First-principles data

Task: estimate the r2SCAN result for Ag₂InAl in P4/mmm, No. 123.
Answer: formation energy 0.02 eV per atom

Q: What does r2SCANh give for CaVSiO₅ in P2₁/c, No. 14?
A: The formation energy is -3.11 eV per atom.

Q: What does r2SCAN+rVV10 give for Ag₄Sn₃Se₈ in R-3m, No. 166?
A: The formation energy is -0.29 eV per atom.

Task: estimate the PBEsol result for VZr₂TiN₄ in Cmmm, No. 65.
Answer: formation energy -1.63 eV per atom